First-principles data

Crystal	Space group	Method	Remark	Result
Al4Ge3O12	P21212	a search for surface states (r²SCAN)	may differ on a face or cut of like energy	theoretical part of the gap that surface states fill 0.22 eV; theoretical reach of filled surface states into the gap 0.21 eV; theoretical reach of empty surface states into the gap 0.01 eV
Ca2ZnSb2	Ibam	r²SCAN+rVV10	-	mean Bader basin volume (Ca) 15.3 Å³; mean Bader basin volume (Zn) 16.4 Å³; mean Bader basin volume (Sb) 46.3 Å³
Ba3Mn2PuO9	P-3m1	r²SCAN+U	-	field gradient Vzz (Mn) 0.39 ×10²¹ V/m²; field gradient's asymmetry (Mn) 0.00; quadrupole coupling size (Mn) 3.09 MHz; highest NQR line (Mn) 0.928 MHz
WPt12Cu3	P4/mmm	DFT (r2SCAN)	-	interband ε2 (0.5 eV) 159; interband ε2 (0.75 eV) 126; interband ε2 (1 eV) 81; interband ε2 (1.25 eV) 53; interband ε2 (1.5 eV) 44; interband ε2 (2 eV) 24